DFT results

Calculations on monoclinic BiSb (space group P21/m, No. 11) with GGA-PBE yield a volume of the conventional unit cell of 139.2 Å³ and a number of formula units Z of 2.